At the DFT (r2SCAN) level, YScIrAg [F4̄3m] shows an interband part of Im ε(ω) at a photon energy of 3 eV of 9.4 and an interband part of Im ε(ω) at a photon energy of 5 eV of 10. According to DFT (r2SCAN), Y2Ru5InB2 [P4/mbm] has an interband part of Im ε(ω) at a photon energy of 0.5 eV of 59, an interband part of Im ε(ω) at a photon energy of 0.75 eV of 47, an interband part of Im ε(ω) at a photon energy of 1 eV of 45, an interband part of Im ε(ω) at a photon energy of 1.25 eV of 26, an interband part of Im ε(ω) at a photon energy of 1.5 eV of 22 and an interband part of Im ε(ω) at a photon energy of 2 eV of 12. At the DFT (r2SCAN) level, TiPt₃Al₂ [P3̄m1] shows an interband part of Im ε(ω) at a photon energy of 3 eV of 9.1 and an interband part of Im ε(ω) at a photon energy of 5 eV of 9.7. At the DFT (r2SCAN) level, Sc₂ZrN₂ [Immm] shows an interband part of Im ε(ω) at a photon energy of 0.5 eV of 18, an interband part of Im ε(ω) at a photon energy of 0.75 eV of 15, an interband part of Im ε(ω) at a photon energy of 1 eV of 14, an interband part of Im ε(ω) at a photon energy of 1.25 eV of 15, an interband part of Im ε(ω) at a photon energy of 1.5 eV of 13 and an interband part of Im ε(ω) at a photon energy of 2 eV of 14.